Crystal & Space group & Method & Result \\
\hline
triclinic PtNi$_{2}$CuO$_{5}$ & P$\bar{1}$, no. 2 & r2SCAN+U & largest site-resolved magnetic moment 1.67 μB; magnetic polarization J 0.00 T; ferromagnetic stabilization energy relative to the lowest competing magnetic order -37 meV per magnetic atom \\
SnZrBr6 & R-3 & HSE06 & calculated energy gap 2.57 eV \\